First-principles data

Y2ZnPtO6 (P21/c) / r2SCAN / splitting of the top two valence bands 0.00 eV
Cs2RbTlBi2 (Ibam) / r²SCAN+rVV10 / splitting of the top two valence bands 0.00 eV